CsBiSeTe (#160) / HSEsol / V/N 36.0 Å³/atom
amorphous Al85Si15 oxynitride with 50% N / r2SCAN+rVV10 (remark: a learned potential made the glass; this method failed its lab check; its conductivities tend to be low) / Allen-Feldman thermal conductivity at 600 K 1.85 W m⁻¹ K⁻¹
lanthanum diselenide (LaSe2) (#71), biaxially strained by +0.75% in the (010) plane / PBEsol / strain-induced change in total energy 0.822 meV/atom / average in-plane normal stress (+ tensile, − compressive) 0.614 GPa
Pr2Pt4Al3 (#64), (021)-oriented surface / r²SCAN / work function 3.28 eV